TiGeSi2O8 [P3m1, No. 156] by DFT (PBEsol) => cell volume 235.6 Å³, number of atoms in the cell 12
Bi2AsSe2 [C2/m] by SevenNet-l3i5 (machine-learned potential) => cell volume 591.2 Å³, number of atoms in the cell 20
Au2Ni3Sn2 [C2/m, No. 12] by DFT (PBE) => cell volume 244.7 Å³, number of formula units Z 2
WVGe2Si2 [P4mm] by r2SCAN meta-GGA => cell volume 83.22 Å³, number of atoms in the cell 6